DFT results

VTi2 [No. 65] | r²SCAN | 11 component of the elastic stiffness tensor in Voigt notation: 161 GPa | 12 component of the elastic stiffness tensor in Voigt notation: 79.5 GPa | 13 component of the elastic stiffness tensor in Voigt notation: 70.1 GPa | 22 component of the elastic stiffness tensor in Voigt notation: 156 GPa | 23 component of the elastic stiffness tensor in Voigt notation: 97.0 GPa | 33 component of the elastic stiffness tensor in Voigt notation: 149 GPa
fergusonite ytterbium niobate | r²SCAN | 44 component of the elastic stiffness tensor in Voigt notation: 52.8 GPa | 55 component of the elastic stiffness tensor in Voigt notation: 94.7 GPa | 66 component of the elastic stiffness tensor in Voigt notation: 59.4 GPa | 15 component of the elastic stiffness tensor in Voigt notation: 23.3 GPa | 25 component of the elastic stiffness tensor in Voigt notation: -5.3 GPa | 35 component of the elastic stiffness tensor in Voigt notation: -26.7 GPa
Ga3ZnMg2 [No. 8] | r²SCAN | 46 component of the elastic stiffness tensor in Voigt notation: 6.5 GPa
Ni2TiMgSb2 [No. 122] | r²SCAN | 11 component of the elastic stiffness tensor in Voigt notation: 211 GPa | 12 component of the elastic stiffness tensor in Voigt notation: 70.1 GPa | 13 component of the elastic stiffness tensor in Voigt notation: 67.1 GPa | 33 component of the elastic stiffness tensor in Voigt notation: 214 GPa | 44 component of the elastic stiffness tensor in Voigt notation: 74.0 GPa | 66 component of the elastic stiffness tensor in Voigt notation: 71.2 GPa
C6H4BaN2O5 [No. 2] | r²SCAN+rVV10 | 44 component of the elastic stiffness tensor in Voigt notation: 10.7 GPa | 55 component of the elastic stiffness tensor in Voigt notation: 8.1 GPa | 66 component of the elastic stiffness tensor in Voigt notation: 7.7 GPa | 14 component of the elastic stiffness tensor in Voigt notation: 1.0 GPa | 15 component of the elastic stiffness tensor in Voigt notation: -1.1 GPa | 16 component of the elastic stiffness tensor in Voigt notation: -0.3 GPa
Ga5CoY3 [No. 189] | r²SCAN | 11 component of the elastic stiffness tensor in Voigt notation: 154 GPa | 12 component of the elastic stiffness tensor in Voigt notation: 45.8 GPa | 13 component of the elastic stiffness tensor in Voigt notation: 61.6 GPa | 33 component of the elastic stiffness tensor in Voigt notation: 168 GPa | 44 component of the elastic stiffness tensor in Voigt notation: 83.5 GPa
Pd9Au2Bi [P4/mmm] | r²SCAN | 11 component of the elastic stiffness tensor in Voigt notation: 195 GPa | 12 component of the elastic stiffness tensor in Voigt notation: 145 GPa | 13 component of the elastic stiffness tensor in Voigt notation: 152 GPa | 33 component of the elastic stiffness tensor in Voigt notation: 191 GPa | 44 component of the elastic stiffness tensor in Voigt notation: 68.2 GPa | 66 component of the elastic stiffness tensor in Voigt notation: 48.5 GPa
C12H13CdCl2N5 [P-1] | r²SCAN+rVV10 | 44 component of the elastic stiffness tensor in Voigt notation: 6.6 GPa | 55 component of the elastic stiffness tensor in Voigt notation: 6.3 GPa | 66 component of the elastic stiffness tensor in Voigt notation: 8.6 GPa | 14 component of the elastic stiffness tensor in Voigt notation: -2.3 GPa | 15 component of the elastic stiffness tensor in Voigt notation: 0.1 GPa | 16 component of the elastic stiffness tensor in Voigt notation: -2.7 GPa
BaCa6O(PO4)4 [R-3m] | r²SCAN | 11 component of the elastic stiffness tensor in Voigt notation: 176 GPa | 12 component of the elastic stiffness tensor in Voigt notation: 74.2 GPa | 13 component of the elastic stiffness tensor in Voigt notation: 58.1 GPa | 33 component of the elastic stiffness tensor in Voigt notation: 162 GPa | 44 component of the elastic stiffness tensor in Voigt notation: 52.3 GPa | 14 component of the elastic stiffness tensor in Voigt notation: -14.2 GPa
Hf2P2O12S [No. 9] | r²SCAN | 46 component of the elastic stiffness tensor in Voigt notation: -13.6 GPa
Mg2NbN3 [Cmc21] | r²SCAN | 44 component of the elastic stiffness tensor in Voigt notation: 74.3 GPa | 55 component of the elastic stiffness tensor in Voigt notation: 72.5 GPa | 66 component of the elastic stiffness tensor in Voigt notation: 53.0 GPa
double perovskite TaLa2NaO6 | r²SCAN | 11 component of the elastic stiffness tensor in Voigt notation: 204 GPa | 12 component of the elastic stiffness tensor in Voigt notation: 85.3 GPa | 13 component of the elastic stiffness tensor in Voigt notation: 68.7 GPa | 22 component of the elastic stiffness tensor in Voigt notation: 175 GPa | 23 component of the elastic stiffness tensor in Voigt notation: 74.4 GPa | 33 component of the elastic stiffness tensor in Voigt notation: 154 GPa
cubic perovskite barium ruthenate | r²SCAN | 11 component of the elastic stiffness tensor in Voigt notation: 320 GPa | 12 component of the elastic stiffness tensor in Voigt notation: 104 GPa | 44 component of the elastic stiffness tensor in Voigt notation: 94.8 GPa
Ir6Ca4O19 [No. 197] | r²SCAN | 11 component of the elastic stiffness tensor in Voigt notation: 183 GPa | 12 component of the elastic stiffness tensor in Voigt notation: 48.3 GPa | 44 component of the elastic stiffness tensor in Voigt notation: 21.7 GPa
Pd6GaBi [P4/mmm] | r²SCAN | 11 component of the elastic stiffness tensor in Voigt notation: 203 GPa | 12 component of the elastic stiffness tensor in Voigt notation: 139 GPa | 13 component of the elastic stiffness tensor in Voigt notation: 135 GPa | 33 component of the elastic stiffness tensor in Voigt notation: 206 GPa | 44 component of the elastic stiffness tensor in Voigt notation: 63.2 GPa | 66 component of the elastic stiffness tensor in Voigt notation: 58.7 GPa
YB [No. 123] | r²SCAN | 11 component of the elastic stiffness tensor in Voigt notation: 136 GPa | 12 component of the elastic stiffness tensor in Voigt notation: 42.6 GPa | 13 component of the elastic stiffness tensor in Voigt notation: 15.2 GPa | 33 component of the elastic stiffness tensor in Voigt notation: 241 GPa | 44 component of the elastic stiffness tensor in Voigt notation: 45.9 GPa | 66 component of the elastic stiffness tensor in Voigt notation: 52.7 GPa
Y3Au [Pnma] | r²SCAN | 44 component of the elastic stiffness tensor in Voigt notation: 13.1 GPa | 55 component of the elastic stiffness tensor in Voigt notation: 24.3 GPa | 66 component of the elastic stiffness tensor in Voigt notation: 26.0 GPa
beta-Ag2Te [P21/c] | r²SCAN | 46 component of the elastic stiffness tensor in Voigt notation: -0.5 GPa
GaCuFeTi [No. 216] | r²SCAN | 11 component of the elastic stiffness tensor in Voigt notation: 195 GPa | 12 component of the elastic stiffness tensor in Voigt notation: 124 GPa | 44 component of the elastic stiffness tensor in Voigt notation: 106 GPa
SnAuLa3Se7 [No. 173] | r²SCAN+rVV10 | 11 component of the elastic stiffness tensor in Voigt notation: 98.4 GPa | 12 component of the elastic stiffness tensor in Voigt notation: 33.7 GPa | 13 component of the elastic stiffness tensor in Voigt notation: 41.2 GPa | 33 component of the elastic stiffness tensor in Voigt notation: 84.4 GPa | 44 component of the elastic stiffness tensor in Voigt notation: 28.9 GPa
ZnInSnS4 [Imma] | r²SCAN | 44 component of the elastic stiffness tensor in Voigt notation: 40.2 GPa | 55 component of the elastic stiffness tensor in Voigt notation: 30.8 GPa | 66 component of the elastic stiffness tensor in Voigt notation: 15.7 GPa
Zn3ZrMg [No. 63] | r²SCAN | 44 component of the elastic stiffness tensor in Voigt notation: 58.0 GPa | 55 component of the elastic stiffness tensor in Voigt notation: 56.2 GPa | 66 component of the elastic stiffness tensor in Voigt notation: 35.3 GPa
C4H4CdN6S4 [No. 15] | r²SCAN+rVV10 | 44 component of the elastic stiffness tensor in Voigt notation: 8.7 GPa | 55 component of the elastic stiffness tensor in Voigt notation: 10.8 GPa | 66 component of the elastic stiffness tensor in Voigt notation: 2.6 GPa | 15 component of the elastic stiffness tensor in Voigt notation: 1.2 GPa | 25 component of the elastic stiffness tensor in Voigt notation: 1.8 GPa | 35 component of the elastic stiffness tensor in Voigt notation: 3.4 GPa
In2FeSc6 [No. 189] | r²SCAN | 11 component of the elastic stiffness tensor in Voigt notation: 109 GPa | 12 component of the elastic stiffness tensor in Voigt notation: 50.5 GPa | 13 component of the elastic stiffness tensor in Voigt notation: 49.2 GPa | 33 component of the elastic stiffness tensor in Voigt notation: 99.0 GPa | 44 component of the elastic stiffness tensor in Voigt notation: 50.3 GPa